[HSE06] rhombohedral Li4SrAs2 (space group R-3m), (11-20) face, 8.7 Å film: VBM depth below vacuum = 4.1 eV
[r²SCAN] Ag3AsO4 (space group C2/c): rms vibrational amplitude of O in the a direction at 298 K = 0.144 angstrom, rms vibrational amplitude of O in the b direction at 298 K = 0.147 angstrom, u_rms of O along c at 298 K = 0.131 angstrom
[r2SCAN+rVV10] monoclinic La4BiAs2Se (space group P2/m): average net Bader charge per La atom = 1.62 e, average net Bader charge per Bi atom = -1.54 e, average net Bader charge per As atom = -1.76 e, average net Bader charge per Se atom = -1.42 e
[r²SCAN] trigonal K3Zn2F9 (space group P-3m1): nearest-neighbour bond length d(Zn–F) = 1.89 angstrom, nearest-neighbour bond length d(K–F) = 2.79 angstrom
[r2SCAN+rVV10 shifted to the HSE06 gap] monoclinic C10H12Se4 (space group P21/c): long-wavelength refractive index = 1.94, high-frequency relative permittivity = 3.78, n(589 nm) = 2.01, static electronic birefringence = 0.360, Δn at 589 nm = 0.417, Abbe number Vd = 20
[r²SCAN] monoclinic La2ScCrSe6 (space group P21/c): energy above the hull (EAH) = 21 meV per atom, cohesive energy (E_coh) = 4.92 eV/atom, mass density = 5.70 g cm⁻³
[r²SCAN] Sr2CuFeO6 (space group Fm-3m): mean atomic spin moment of iron including its induced spin density = 4.77 Bohr magnetons
[r2SCAN+U] perovskite CaCrO3: ΔEf = -2.6 eV/atom